Calculated properties

Formula & Space group & Case & Method & Remark & Result \\
\hline
DyRu₂Si₂ & No. 139 & dilute solid solution of phosphorus & DFT (r2SCAN) & it replaces Si & heat of solution ΔH_sol at the solubility limit -0.10 eV; solute relaxation volume -2.7 Å³ per solute atom \\
CuAl0.25In0.75Se2 & I-42d & random alloy & DFT (r2SCAN) & - & mean nearest-neighbor Al–Se bond distance 2.43 Å; mean nearest-neighbor In–Se bond distance 2.61 Å \\
Ni₅SiB & No. 123 & - & DFT (r2SCAN) & - & CIELAB lightness L* 82; a* -2; colour coordinate b* 3; chroma in the CIE L*a*b* colour space 3 \\
MnRh3Ga4 & P4/mmm & - & DFT (r2SCAN) & - & computed band gap 0.0 eV \\
Sc₃Hf₂ZrN₆ & No. 12 & (0 1 0) surface, 4.8 Å film & DFT (r2SCAN) & - & ⟨d_NN⟩ 2.190 Å; z_max − z_min of the slab's atomic positions 3.066 Å; smallest interatomic separation 2.172 Å \\
Sr₂MgGa₄Al₃ & No. 115 & - & DFT (r2SCAN) & - & absorptive part of the interband relative permittivity at 0.5 eV 31; absorptive part of the interband relative permittivity at 0.75 eV 27; absorptive part of the interband relative permittivity at 1 eV 17; absorptive part of the interband relative permittivity at 1.25 eV 21; absorptive part of the interband relative permittivity at 1.5 eV 23; absorptive part of the interband relative permittivity at 2 eV 27 \\
TlCuMnTe₂Se & No. 11 & - & r2SCAN+rVV10 & - & N(E_F) including spin-orbit coupling 0.37 per eV per atom \\
LuRh₃C & No. 221 & mobile holes (h⁺) & HSE06 with spin–orbit coupling & - & (PF/τ)_max (300 K) 14 ×10¹⁰ W/(m K² s); (PF/τ)_max (600 K) 36 ×10¹⁰ W/(m K² s); (PF/τ)_max (900 K) 49 ×10¹⁰ W/(m K² s) \\
SmBi3 & Pm-3m & - & r2SCAN+rVV10 & - & formation enthalpy -0.5 eV per atom \\
Ag₆AuSb & No. 2 & - & DFT (r2SCAN) & - & mean Bader atomic volume of silver 17.6 Å3; mean Bader atomic volume of gold 22.0 Å3; mean Bader atomic volume of antimony 23.4 Å3 \\
La2Pd4InSb3 & P-4m2 & - & DFT (r2SCAN) & - & NN Pd–Sb separation 2.60 Å; NN Pd–In separation 2.70 Å; NN La–Sb separation 3.42 Å \\
Pd2Ga2Ge & P-3m1 & - & PBEsol+DMFT & - & largest long-lived d-shell local moment in the paramagnetic state 0.013 μB; largest instantaneous d-shell magnetic moment 0.750 μB; quasiparticle mass renormalisation 1.011 \\
Nb₃PtN & No. 63 & - & DFT (r2SCAN) & - & computed fundamental gap including spin–orbit effects 0.00 eV \\
Cs₃HgSn₄ & No. 59 & - & DFT (r2SCAN) & - & N(E_F) including spin-orbit coupling 0.37 per eV per atom \\
Co₃Se₄O₁₀Cl₂ & No. 12 & - & r2SCAN+U & - & phonon contribution to the Helmholtz free energy (T = 50 K) 59 meV atom⁻¹; phonon contribution to the Helmholtz free energy (T = 100 K) 57 meV atom⁻¹; phonon contribution to the Helmholtz free energy (T = 200 K) 44 meV atom⁻¹; phonon contribution to the Helmholtz free energy (T = 298 K) 23 meV atom⁻¹; phonon contribution to the Helmholtz free energy (T = 600 K) -80 meV atom⁻¹; phonon contribution to the Helmholtz free energy (T = 1000 K) -271 meV atom⁻¹ \\
Y₃CoAlS₇ & No. 173 & - & DFT (r2SCAN) & - & mean Bader atomic volume of yttrium 14.5 Å3; mean Bader atomic volume of cobalt 10.6 Å3; mean Bader atomic volume of aluminum 4.9 Å3; mean Bader atomic volume of sulfur 26.6 Å3 \\
In₄AlGaP₂As₄ & No. 8 & +1.5% biaxial strain in the (001) plane, other dimensions held & DFT (r2SCAN) & without LO-TO splitting & ω_max(Γ) 342 cm⁻¹ \\
Sc₅Co₄Ni & No. 123 & - & DFT (r2SCAN) & - & rigidity modulus 63.6 GPa; Young's modulus 158 GPa; Poisson's coefficient ν 0.24; mass per unit volume 5.56 g/cm3; modulus of hydrostatic compression 103 GPa; universal anisotropy 0.03 \\
C₁₄H₁₄Cl₂N₄Zn & No. 4 & - & r2SCAN+rVV10 & - & principal EFG component V_zz at the Zn site -0.66 ×10²¹ V/m²; Zn-site field-gradient asymmetry parameter 0.86; modulus of the zinc nuclear quadrupole coupling e²Qq/h 1.94 MHz; highest-frequency Zn NQR line 0.524 MHz \\
CsMgMnCl₆ & No. 5 & - & r2SCAN+U+rVV10 & - & energy above the hull (EAH) 52 meV atom⁻¹; mass per unit volume 2.61 g/cm3 \\
Ge4TeSe3 & R3m & holes & r2SCAN with spin–orbit coupling & The undoped crystal's own electrons and holes change the coefficient by 10 μV/K or more up to 10¹⁸ per cm³ at 300 K, up to 10¹⁹ at 600 K and up to 10²⁰ at 900 K, and the second set's often at heavier doping and lower temperature too. Those values hang on the gap, and on giving electrons and holes the same relaxation time. r2SCAN usually makes a gap too narrow. HSE06 gives these bands a gap of 0.21 eV & thermopower at 600 K for a doping level of 1e+18 cm⁻³ 4 μV K⁻¹; thermopower at 600 K for a doping level of 1e+19 cm⁻³ 139 μV K⁻¹; thermopower at 600 K for a doping level of 1e+20 cm⁻³ 191 μV K⁻¹; thermopower at 600 K for a doping level of 1e+21 cm⁻³ 70 μV K⁻¹ \\
Pd₂Au₃CuIn₃ & No. 189 & at 5 GPa & DFT (r2SCAN) & - & V/N 17 Å3/atom \\
Y₈Ge₃PTe₄ & No. 166 & - & r2SCAN+rVV10 & - & principal EFG component V_zz at the Ge site 0.94 ×10²¹ V/m²; Ge-site field-gradient asymmetry parameter 0.54; modulus of the germanium nuclear quadrupole coupling e²Qq/h 4.44 MHz; highest-frequency Ge NQR line 0.722 MHz; principal EFG component V_zz at the P site 0.49 ×10²¹ V/m²; P-site field-gradient asymmetry parameter 0.00 \\
cubic Sc2O3 & Ia-3 & H on O's site & DD-RSH-CAM & - & zero-phonon line energy E_ZPL for capture of a hole by the defect with charge 0 6.09 eV; relaxation energy for hole capture in charge state 0 1.06 eV; avg. phonon energy (h⁺ capture at q = 0) 72 meV; Huang–Rhys factor S (lower bound, hole capture, q = 0) 14.7; classical barrier ΔE_b for non-radiative hole capture in the 0 charge state 5.95 eV; luminescence band maximum for radiative capture of a hole by the defect with charge 0 5.03 eV \\
YbPt & No. 221 & +1.2% biaxial strain in the (111) plane & hybrid DFT (HSE06) & - & elastic strain energy 2.770 meV atom⁻¹; average in-plane stress (σ_xx + σ_yy)/2 (tensile > 0) 1.654 GPa \\
Ca₂CrSbO₆ & No. 11 & - & r2SCAN+U & - & separation of the two highest valence bands in the VBM spin channel 0.02 eV \\
CdSn₅Te₆ & No. 12 & +3% biaxial strain in the (001) plane & BLYP & - & elastic strain energy 10.30 meV atom⁻¹; average in-plane stress (σ_xx + σ_yy)/2 (tensile > 0) 1.462 GPa \\
Ag₂As₂O₇ & No. 15 & - & DFT (r2SCAN) & - & V/N 14 Å3/atom \\
CrB-type strontium monogermanide & - & - & DFT (r2SCAN) & - & percentage change in lattice constant a for a volume change of 1% 0.28; Δb/b (%) per 1% ΔV/V 0.38; percentage change in lattice constant c for a volume change of 1% 0.34 \\
SrLaY₂Ru & No. 123 & 99Ru Mössbauer spectrum & DFT (r2SCAN) & - & isomer shift at Ru nuclei with respect to a metallic Ru absorber 0.41 mm/s; signed quadrupole coupling constant (QCC) of Ru 0.13 mm/s; principal EFG component V_zz at the Ru site 1.71 ×10²¹ V/m²; Ru-site field-gradient asymmetry parameter 0.00 \\
α-beryllium oxide & - & V_Be-B_Be pair & DFT (r2SCAN) & - & association energy (B_Be[1+] + V_Be[1+] ⇌ (B_Be-V_Be)[2+], > 0 is attractive) -0.39 eV; association energy (B_Be[1+] + V_Be[0] ⇌ (B_Be-V_Be)[1+], > 0 is attractive) 0.53 eV; association energy (B_Be[1+] + V_Be[1-] ⇌ (B_Be-V_Be)[0], > 0 is attractive) 1.07 eV; association energy (B_Be[1+] + V_Be[2-] ⇌ (B_Be-V_Be)[1-], > 0 is attractive) 1.65 eV; association energy (B_Be[1-] + V_Be[2-] ⇌ (B_Be-V_Be)[3-], > 0 is attractive) -0.16 eV \\
HfTiMnRh & No. 99 & - & DFT (r2SCAN) & - & elastic tensor component C11 355 GPa; elastic tensor component C12 104 GPa; elastic tensor component C13 115 GPa; elastic tensor component C33 363 GPa; elastic tensor component C44 72.0 GPa; elastic tensor component C66 71.7 GPa \\